Computed values

WIn$_{2}$BiO$_{8}$ [Cmmm] by r²SCAN => daylight transmittance of a 10 nm film 80 %, hyperbolic window width 1.02 eV, interband ε$_{2}$ averaged over 800–2500 nm 0.03
CuBaGe [P$\bar{6}$m2] by r²SCAN => daylight transmittance of a 10 nm film 52 %, hyperbolic window width 0.38 eV, interband ε$_{2}$ averaged over 800–2500 nm 20
Au$_{3}$PtIr$_{2}$La$_{6}$ [C2/m] by r²SCAN => daylight transmittance of a 10 nm film 49 %, hyperbolic window width 0.00 eV, interband ε$_{2}$ averaged over 800–2500 nm 27
SnScSe$_{3}$ [Cmc2$_{1}$] by r2SCAN+rVV10 => daylight transmittance of a 10 nm film 44 %, hyperbolic window width 0.47 eV, interband ε$_{2}$ averaged over 800–2500 nm 2.2